Computed values

r2SCAN with HSE06 band edges run on La3AgO6 in P2/m, interstitial O finished: double donor level (+2/+1) above Ev = 0.80 eV, double donor level (+2/+1) below Ec = 1.66 eV, donor level (+1/0) above Ev = 1.05 eV, donor level (+1/0) below Ec = 1.42 eV, acceptor level (0/-1) above Ev = 1.59 eV, acceptor level (0/-1) below Ec = 0.87 eV